DFT results

* LiMgN in R-3m: r2SCAN unit cell volume (hexagonal axes, Z = 12) 371.9 Å³, volume per atom 10.33 Å³
* monoclinic GdScCu4 in No. 11: PBEsol cell volume V 388.7 Å³, number of atoms in the cell 24
* TiMo5Pt2 in P-4m2: PBEsol volume of the conventional unit cell (8 atoms) 122.0 Å³
* monoclinic Cd3In2GaP3Se3 in No. 8: HSE06 unit-cell volume 627.0 Å³, number of formula units Z 2
* hexagonal TiReSi in No. 189: PBE unit-cell volume 130.3 Å³, number of formula units Z 3
* Mo4Fe3 in P6/mmm: r2SCAN cell volume (7 atoms) 96.39 Å³
* tetragonal Ag2HgGeSe4 in No. 82: MS1 conventional cell volume 427.1 Å³, number of formula units Z 2
* SnGe in P63/mmc: LDA unit cell volume 91.44 Å³, number of formula units Z 2, volume per atom 22.86 Å³
* cubic Cd2Bi2O7 in No. 227: PBEsol conventional cell volume 1226 Å³, number of formula units Z 8
* 3R-MoS2 in R3m: LDA cell volume V (hexagonal axes) 151.5 Å³, number of formula units Z 3
* monoclinic La12Co5Pt in No. 12: r²SCAN+rVV10 unit cell volume 1099 Å³, number of atoms in the cell 36
* tetragonal Nb2Ni in No. 129: r²SCAN+rVV10 unit cell volume (Z = 2) 92.42 Å³
* tetragonal VRhNiZn in No. 99: PET-OMat-S (machine-learned potential) conventional cell volume 51.96 Å³, number of formula units Z 1
* tetragonal Y2MnFePb2 in No. 115: PBEsol volume of the conventional unit cell (6 atoms) 135.1 Å³
* rhombohedral MoSTe in No. 160: PBE+D3(BJ) volume of the conventional unit cell (hexagonal axes) 183.2 Å³, number of atoms in the cell 9
* tetragonal Ti2PdNiZn2In2 in No. 115: LDA volume of the unit cell 119.7 Å³, number of formula units Z 1
* tetragonal Ba4Cu3FeO8 in No. 131: r²SCAN+U cell volume V 493.1 Å³, number of atoms in the cell 32
* tetragonal MnFeHfSi2 in No. 119: LDA unit-cell volume (10 atoms) 131.9 Å³, volume per atom 13.19 Å³
* tetragonal HfNb5AlN7 in No. 107: PBEsol unit cell volume 290.3 Å³, number of formula units Z 2, volume per atom 10.37 Å³
* KCoMn2O6 in C2/m: r²SCAN+U conventional cell volume (Z = 4) 446.4 Å³
* tetragonal CuO in No. 131: r2SCAN unit-cell volume 43.04 Å³, number of formula units Z 2, volume per atom 10.76 Å³
* tetragonal Mn5CoSb9 in No. 85: PBE cell volume 621.0 Å³, number of atoms in the cell 30, volume per atom 20.70 Å³
* tetragonal CoNiSi4 in No. 123: r2SCAN cell volume V 75.84 Å³, number of formula units Z 1, volume per atom 12.64 Å³
* rhombohedral AuSi3P3 in No. 160: r²SCAN+rVV10 unit cell volume (hexagonal axes, Z = 3) 419.8 Å³, volume per atom 19.99 Å³
* In3AlN4 in P3m1: RPBE unit cell volume 121.6 Å³, number of atoms in the cell 8
* SnGeBi4Te8 in Cm: rev-vdW-DF2 unit cell volume 936.3 Å³, number of formula units Z 2
* MnP-type PdGe: PET-OMATPES (a learned potential that was trained on r²SCAN), at its own relaxed structure and not DFT's volume of the unit cell 129.2 Å³, number of atoms in the cell 8
* rhombohedral SnGeTe2 in No. 166: SevenNet-l3i5 (machine-learned potential) volume of the unit cell (hexagonal axes) 360.3 Å³, number of formula units Z 3, volume per atom 30.03 Å³
* monoclinic PtV3O9 in No. 15: r2SCAN volume of the conventional unit cell 783.6 Å³, number of atoms in the cell 52
* cubic Sn3Pb5 in No. 215: PBEsol unit-cell volume (8 atoms) 310.8 Å³, volume per atom 38.85 Å³
* hexagonal NbCrSi in No. 189: PBE unit-cell volume 126.6 Å³, number of atoms in the cell 9
* monoclinic HAlSeO5 in No. 15: SevenNet-0+D3(BJ) (machine-learned potential) unit cell volume (Z = 4) 341.5 Å³, volume per atom 10.67 Å³